DFT results

## InAg₂Se₂S in Cc, (010)-oriented surface, film thickness 6.2 Å
DFT-HSE06 results
N(E) within ~0.2 eV of EF: 0.548 states/eV per atom

## Ag2HgSnSe4 in Pmn21
r2SCAN+rVV10 results
enthalpy of formation: -0.26 eV/atom

## Ni2IrSi in P4/mmm
DFT-r2SCAN results
Ni spin moment magnitude (with SOC): 0.41 μB
net spin moment μS from a spin-orbit calculation: 0.80 μB per formula unit

## 1T-MnSe₂ in P3̄m1
r2SCAN+rVV10 results
volume-normalized absorption cross section of a small nanosphere in water (400–700 nm): 16 μm²/μm³
volume-normalized absorption cross section of a small nanosphere in water (700–1350 nm): 6.4 μm²/μm³